Calculated properties

URh2Ge2 (space group I4/mmm) by r²SCAN -> unit cell volume 176.7 Å³, number of atoms in the cell 10, volume per atom 17.67 Å³
Ag10Au2AlIn3 (space group Pmmm) by r²SCAN -> unit cell volume 287.4 Å³, number of formula units Z 1, volume per atom 17.96 Å³